DFT results

TiSiC2 in P63mc was studied in PBE, where its cell volume V (8 atoms) equals 94.57 Å³.
Rb3AlO3 in P-1 was studied in r2SCAN, where its cell volume V (Z = 2) equals 288.8 Å³.
LaAcN2 in R-3m was studied in r2SCAN, where its cell volume V (hexagonal axes) equals 238.8 Å³, its number of formula units Z equals 3 and its volume per atom equals 19.90 Å³.
Within r2SCAN, TiTaW2Si2 in Fmm2 is found to have a cell volume V (Z = 4) of 358.1 Å³.
Within r2SCAN+rVV10, Al4CS2O2 in Cmc2_1 is found to have a cell volume V (36 atoms) of 583.4 Å³ and a volume per atom of 16.20 Å³.
Within r2SCAN+U, Mn4NF5 in P1 is found to have a cell volume V of 155.1 Å³ and a number of formula units Z of 1.
IrRu3 in P63/mmc was studied in r2SCAN, where its cell volume V equals 109.2 Å³ and its number of atoms in the cell equals 8.
Sc4Se3Te3 in R-3m was studied in HSE06+D3, where its cell volume V (hexagonal axes) equals 818.1 Å³, its number of formula units Z equals 3 and its volume per atom equals 27.27 Å³.
Within r2SCAN, MgHfIr2 in Immm is found to have a cell volume V (8 atoms) of 127.8 Å³.
ZrCoBi in F-43m was studied in r2SCAN, where its cell volume V (Z = 4) equals 236.5 Å³.
Ba2SrRuSe6 in R-3 was studied in PBEsol, where its cell volume V (hexagonal axes) equals 835.6 Å³ and its number of atoms in the cell equals 30.
BaSrO2 in P-6m2 was studied in AM05, where its cell volume V equals 74.14 Å³ and its number of formula units Z equals 1.